Zr5Si4 [Pnma]
functional: r2SCAN meta-GGA
net magnetic moment: 0.00 μB per formula unit